| Compound | Symmetry | Theory | Remark | Result |
|---|---|---|---|---|
| BiCuO2 | P2_1/m | r2SCAN+rVV10 | - | cell volume (Z = 2) 125.6 Å³ |
| Cu2CrO2 | P-3m1 | r²SCAN | not the ground state | cell volume 55.53 Å³; number of atoms in the cell 5; volume per atom 11.11 Å³ |
| Ti6Mn3Al2Tl | Cmmm | HISS+SOC | - | unit cell volume (Z = 2) 357.1 Å³ |
| CdZn6Te7 | R3m | PET-OMAD-S (machine-learned potential) | - | unit cell volume (hexagonal axes) 1212 Å³; number of atoms in the cell 42; volume per atom 28.85 Å³ |